Computed values

formula; space group; functional; CIE L*; CIELAB a*; yellowness (b*); CIE 1976 a,b chroma
Hf2Sb3Zn; P-4m2; DFT (r2SCAN); 71; 5; -2; 5